Compound; Symmetry; Method; Remark; Result
MgPd3; Imm2; r²SCAN; -; net moment per formula unit 0.00 μB
TeF2; Pnn2; r2SCAN+rVV10; -; net magnetisation per formula unit 0.00 μB
LaLuGa2O6; C2/c; r²SCAN; -; total spin moment 0.00 μB per formula unit
MgRb2SiTe2Se2; Fmm2; r2SCAN+rVV10; -; total spin moment 0.00 μB per formula unit
InGeCrF6; P3; rVV10; another spin order may be lower; magnetic moment per formula unit 3.00 μB
Hf2Te5; P-3m1; r2SCAN+rVV10; -; net moment 0.00 μB/formula unit
V15Li9O32; P-1; r2SCAN+U; the magnetic order is undecided; total spin moment 12.00 μB per formula unit
SnCo3PtS2; R-3m; RPBE; another spin order may be lower; magnetic moment 2.87 μB per formula unit
CaBaGe; P63/mmc; PBE; -; magnetic moment 0.00 μB/formula unit
Lu2Co2Cl; P63/mmc; PBEsol; -; net magnetic moment 0.00 μB per formula unit
Sn2SiS4; I-42d; r2SCAN+rVV10; -; magnetic moment per formula unit 0.00 μB
CsSCN (cesium thiocyanate); Cm; r²SCAN; -; total spin moment 0.00 μB per formula unit